Compound, Space group, System, Method, Remark, Result
Pb3SiO8, Cmmm, -, r2SCAN, -, volume 12 Å³ per atom
Ga4NAs2P, R3m, at 5 GPa, mBEEF, doubtful: the cell may not be fully relaxed, density of states within about 0.2 eV of the Fermi level 0.050 states/eV per atom
intermetallic Nd2Ni2Sn (001), Immm, no spin, r2SCAN, -, work function 2.1 eV
La2PBr2, P-3m1, -, r²SCAN+rVV10, -, bulk modulus 30 GPa